Calculated properties

DFT (r2SCAN) predicts that Zr3Te (zirconium telluride) (I-4, tetragonal) has a volume of the unit cell of 735.7 Å³, a number of atoms in the cell of 32 and a volume per atom of 22.99 Å³. r2SCAN+U+rVV10 predicts that MnCrHfO7 (manganese chromium hafnium oxide) (R-3, rhombohedral) has a unit-cell volume (hexagonal axes, 60 atoms) of 738.6 Å³. DFT (r2SCAN) predicts that CaPb2 (P63/mmc) has a unit cell volume of 193.6 Å³ and a number of atoms in the cell of 6. DFT (PBEsol) gives Mg2Ge2P3As (C2, monoclinic) a cell volume V of 361.0 Å³ and a number of formula units Z of 2.